DFT results

formula, space group, system, method, remark, result
LiAg2AsTeS3, Pmn21, -, HSE06 hybrid DFT, -, calculated band gap 1.4 eV
NaCa3Nb4O12, Pm, -, r2SCAN meta-GGA, -, enthalpy of formation -3.0 eV atom⁻¹
Ba4Lu3HO7I2, I4mm, -, HSEsol, -, calculated band gap 5.0 eV
Ce2Pt7Si4, Pnma, -, r2SCAN meta-GGA, -, ⟨q_Bader⟩(Ce) 1.69 e; ⟨q_Bader⟩(Pt) -1.12 e; ⟨q_Bader⟩(Si) 1.11 e
platinum(IV) fluoride (PtF4), Fdd2, substitutional Mn impurity at the Pt site (Mn_Pt), r2SCAN with HSE06 band edges, -, unpaired-spin count for q = 0 3; unpaired-spin count for q = -1 4
β-Si3N4, P63/m, B on Si's site next to B on Si's site, PBE0, the host may rearrange around B_Si–B_Si(0), "complex binding energy (B_Si× + B_Si× -> (B_Si-B_Si)×, isolated defects minus complex) 1.17 eV"
β-pyrochlore KOs2O6, -, -, r2SCAN meta-GGA, -, Os–O nearest-neighbor distance 1.91 Å; K–O nearest-neighbor distance 3.11 Å
ZnMn2Te4, Fd-3m, "(1 0 0)-oriented surface, outermost layer half a layer of Zn, subsurface 2 Te", r2SCAN+rVV10, -, WF 5.2 eV
SrSn2Se3, P-3m1, -, HSE06 hybrid DFT, -, calculated band gap 0.8 eV
trilithium niobate (Li3NbO4), I-43m, "neutral Li vacancy (V_Li), Li-rich limit", r2SCAN meta-GGA, -, formation energy before relaxation 5.75 eV; net moment change 0.8 Bohr magnetons
CsLuCdTe3, Cmcm, electron transport, r2SCAN + SOC, -, S at carrier concentration 1e+18 cm⁻³ and T = 900 K -620 uV/K; S at carrier concentration 1e+19 cm⁻³ and T = 900 K -422 uV/K; S at carrier concentration 1e+20 cm⁻³ and T = 900 K -229 uV/K; S at carrier concentration 1e+21 cm⁻³ and T = 900 K -80 uV/K
interface of Si0.875Ge0.125 with Si0.75Ge0.25 grown on Si(001), -, -, HSE06 + SOC, -, conduction band offset ΔE_c (positive if lower in Si0.875Ge0.125) 0.0451 eV; valence band offset ΔE_v (positive if lower in Si0.75Ge0.25) -0.131 eV; calculated band gap of Si0.875Ge0.125 1.02 eV; calculated band gap of Si0.75Ge0.25 0.935 eV
CuAl2 on Ge(110), -, -, r2SCAN meta-GGA, -, interfacial energy per unit area (γ_int) 0.89 J m-2
CaZnSi, Pnma, -, r2SCAN meta-GGA, -, reflectance trough wavelength 660 nm; reflectance at the dip 49 %
Mg2Co5B4, Fmmm, -, r2SCAN meta-GGA, -, G 102 GPa; Young modulus 258 GPa; Poisson ratio (ν) 0.26; density 5.74 g/cm^3; B 180 GPa; A^U 0.37
LaNiCd, P-62m, in the LaNiIn lattice, vdW-DF2, -, density of states N(E) averaged over approximately E_F ± 0.2 eV 0.835 states/eV per atom